Calculated properties

Q: What does PBEsol+SOC give for double perovskite CoFeLa$_{2}$O$_{6}$ in R$\bar{3}$?
A: The total spin moment is 4.99 μB/formula unit.

Task: estimate the r2SCAN result for EuMgAs$_{2}$ (europium magnesium arsenide) in P6$_{3}$/mmc.
Answer: total spin moment 0.00 μB/formula unit

Q: What does PBEsol+U give for NaLiCuF$_{6}$ (sodium lithium copper fluoride) in P$\bar{3}$1c (remark: another spin order may be lower)?
A: The total spin moment is 1.02 μB/formula unit.

Q: What does HSE06 give for Na3Ag3Zn2NiO6 in P31m (remark: another spin order may be lower)?
A: The total spin moment is 2.90 μB/formula unit.

Task: estimate the r2SCAN result for VAl4 in C2/m (remark: the magnetic order is undecided).
Answer: total spin moment 0.00 μB/formula unit

Task: estimate the HSE06+D3 result for HgZnTeSe in R3m.
Answer: total spin moment 0.00 μB/formula unit

Task: estimate the HSE06 result for CaFe$_{2}$O$_{3}$ (calcium iron oxide) in Immm (remark: another spin order may be lower).
Answer: total spin moment 8.00 μB/formula unit

Task: estimate the r2SCAN+rVV10 result for intermetallic ScNi$_{4}$In in F$\bar{4}$3m.
Answer: total spin moment 0.00 μB/formula unit